Computed values

crystal; symmetry; functional; real part of the dielectric constant at a wavelength of 633 nm; imaginary relative permittivity (2nk) at 633 nm
Ca-Hf-Rh compound CaHfRh; P4/nmm, No. 129; r2SCAN; -2.2; 16
lanthanum manganese gold germanide (LaMnAuGe₂); I-4m2, No. 119; r2SCAN; 9.7; 17